- Ca$_6$Co(CN$_2$)$_2$N$_3$ (P2$_1$2$_1$2, no. 18), at 600 K: r²SCAN percentage ratio of third-order to harmonic forces under classical thermal sampling 25, 100 × κ$_C$/(κ$_P$ + κ$_C$) 40
- La$_3$Ni$_7$B$_2$ (R$\bar{3}$m, no. 166): r²SCAN plasma energy 3.12 eV, root-mean-square Fermi velocity 2.77 ×10⁵ m/s, electrical resistivity times electron MFP 14.9 ×10⁻¹⁶ Ω m², lowest plasma frequency ω$_p$ 2.89 eV, largest principal plasma frequency 3.53 eV, product of bulk resistivity and mean free path (ρ$_{0λ}$) along the optimal axis 12.3 ×10⁻¹⁶ Ω m²
- NiPd$_2$O$_5$ (P2$_1$/c, no. 14): r2SCAN+U formation enthalpy -0.7 eV per atom
- tetragonal LiCoGaF₆ (No. 102): r2SCAN+U magnetization M 0.0 μ_B/atom
- Sr$_2$AuZn$_4$Si$_3$ (P$\bar{4}$m2, no. 115): r²SCAN interband ε$_2$ at 0.5 eV 28, interband ε$_2$ at 0.75 eV 16, interband ε$_2$ at 1 eV 21, interband ε$_2$ at 1.25 eV 14, interband ε$_2$ at 1.5 eV 12, interband ε$_2$ at 2 eV 15
- MgPd2Cd (Fm-3m): HSE (remark: doubtful: it includes the strain energy of another functional's geometry) formation enthalpy -0.7 eV per atom
- Pb$_6$S$_3$SeTe$_2$ (C2/m, no. 12), +1.8% shear strain between [010] and [100]: HSE lowest q = 0 optical phonon frequency ν$_{opt}$ (minus sign if imaginary) -35.40 cm^-1
- Sr₂OIBr (No. 46), +0.75% biaxial strain in the (100) plane: r²SCAN mean atomic volume 31 Å³ per atom
- SrNi$_2$P$_4$ (I4/mmm, no. 139): r²SCAN calculated density 4.62 g/cm³, energy above the convex hull of competing phases -26 meV per atom, E$_{coh}$ 4.25 eV per atom, total density of states (TDOS) at E$_F$ 0.30 per eV per atom
- α-NaFeO2-type SrHfN$_2$ (R$\bar{3}$m, no. 166): r²SCAN (remark: no self-trapped carrier was found) self-trapping energy of the hole polaron 0.00 eV
- CeFeSb$_2$ (C2/m, no. 12): r²SCAN computed E$_{gap}$ with SO coupling 0.00 eV
- PbMn(SO4)2 (P43212): r2SCAN+U sulfur 3p occupation number per atom 1.2, occupied S 3p band center relative to the valence band maximum -6.91 eV, oxygen 2p occupation number per atom 4.9, occupied O 2p band center relative to the valence band maximum -3.69 eV
- C8H16CaO9P2 (C2/c): r2SCAN+rVV10 average QTAIM charge of Ca 1.69 e, average QTAIM charge of H 0.34 e, average QTAIM charge of C -0.19 e, average QTAIM charge of P 3.65 e, average QTAIM charge of O -1.44 e
- Mn2IrGe (P4/mmm): r²SCAN (remark: metallic, and in good metals electrons carry most of the heat) K/μ 2.05, longitudinal speed of sound 4.89 km s⁻¹, shear sound velocity 2.66 km s⁻¹, average sound speed v$_{avg}$ 2.97 km s⁻¹, T$_{Debye}$ 366 K, minimum phonon thermal conductivity 0.98 W/m-K
- BaGeS$_3$(10$\bar{1}$) surface (P2$_1$/c, no. 14), outermost layer BaS, subsurface S, from the bulk band edges: HSE E$_{vac}$ − E$_{VBM}$ 5.6 eV
- MgTi$_2$O$_4$ (P1, no. 1): r2SCAN+U mean atomic volume 11 Å³ per atom
- Y$_5$Ni$_2$Bi (I4/mcm, no. 140): r²SCAN calculated density 6.39 g/cm³, energy above the convex hull of competing phases 24 meV per atom, E$_{coh}$ 4.50 eV per atom, total density of states (TDOS) at E$_F$ 0.85 per eV per atom
- Rb$_2$YSbS$_4$ (R$\bar{3}$m, no. 166): vdW-DF3-opt2 magnetization M 0.0 μ_B/atom
- C14H8Hg2I4S6 (P-1), +1.5% biaxial strain in the (001) plane: HSE06+D3 maximum first-shell Hg–neighbour separation r$_{max}$ 2.861 Å, lattice strain perpendicular to the (001) planes -1.608 %
- CaCuAu$_4$Zn$_2$ (R$\bar{3}$m, no. 166): r²SCAN modulus of rigidity 22.9 GPa, tensile modulus 62.8 GPa, Poisson coefficient 0.37, calculated density 11.7 g/cm³, modulus of hydrostatic compression 74.3 GPa, universal anisotropy factor A$_U$ 3.3
- GeAs$_2$O$_7$ (P2$_1$, no. 4): r²SCAN mean atomic volume 13 Å³ per atom
- MgGaAlTe$_2$Se$_2$ (P1, no. 1): r2SCAN and r2SCAN+rVV10 (remark: signs depend on the cell's orientation) ionic contribution to the electro-optic coefficient r$_{41}$ -0.72 pm/V, ionic contribution to the electro-optic coefficient r$_{52}$ -0.55 pm/V, ionic contribution to the electro-optic coefficient r$_{63}$ 0.07 pm/V, ionic contribution to the electro-optic coefficient r$_{43}$ -0.53 pm/V, ionic contribution to the electro-optic coefficient r$_{22}$ -0.36 pm/V, ionic contribution to the electro-optic coefficient r$_{32}$ -0.18 pm/V
- Sc$_3$NiGa$_3$Si$_2$ (P31m, no. 157), neutral nickel-on-silicon antisite, 27-atom cell: GGA-PBEsol near-Fermi-level density of states (DOS, window half-width ≈ 0.4 eV) 0.407 states/eV per atom
- Ti$_6$PtIn (Pm$\bar{3}$, no. 200): r²SCAN elastic stiffness constant C$_{11}$ 227 GPa, elastic stiffness constant C$_{12}$ 80.5 GPa, elastic stiffness constant C$_{44}$ 57.6 GPa